Simulation summary

[r2SCAN] AgIrVO6 (P-31c): cell volume V = 209.3 Å³, number of formula units Z = 2
[r2SCAN] TiCu₅ (F4̄3m): unit-cell volume = 299.8 Å³, number of formula units Z = 4
[PBEsol] Na₂LaBiSe₂S₂ (P2/m): unit-cell volume = 205.3 Å³, number of atoms in the cell = 8
[LDA] Zn₃CdSn₈ (Pm3̄m): unit cell volume = 295.0 Å³, number of formula units Z = 1
[SevenNet-0 (machine-learned potential)] IrSbP (P2₁/c): unit cell volume = 230.7 Å³, number of atoms in the cell = 12
[r²SCAN+rVV10] GeSi₆C₃ (R3m): unit cell volume (hexagonal axes, 30 atoms) = 424.5 Å³, volume per atom = 14.15 Å³
[PBEsol] HfSiC₂ (Pmm2): cell volume = 49.15 Å³, number of formula units Z = 1
[HSE06] Rb₂AgLuF₆ (P2₁/c): unit-cell volume = 375.4 Å³, number of atoms in the cell = 20
[rSCAN] Hf₃TiRh₄Sb₄ (P4̄3m): volume of the unit cell (12 atoms) = 240.6 Å³, volume per atom = 20.05 Å³
[MACE-MPA-0 (machine-learned potential)] Sr2CuNiGeSi (Pmm2) (remark: doubtful: it relaxed to a cell whose proportions differ from the given one's by over 8%): cell volume V (6 atoms) = 141.8 Å³
[r2SCAN] CaP₃ (P1̄): unit cell volume = 162.2 Å³, number of atoms in the cell = 8
[PBEsol] PtSi (P2₁3): unit cell volume = 117.2 Å³, number of formula units Z = 4, volume per atom = 14.65 Å³
[PBEsol] Ta₃Pt₅ (Cmmm): unit cell volume = 251.2 Å³, number of formula units Z = 2
[PBEsol] diamond cubic Si: unit-cell volume = 160.6 Å³, number of atoms in the cell = 8
[LDA] A15 V₃Si (Pm3̄n): conventional cell volume (Z = 2) = 97.90 Å³
[PET-OMat-S (machine-learned potential)] Fe3Ge (Pm-3m): unit cell volume = 47.96 Å³, number of formula units Z = 1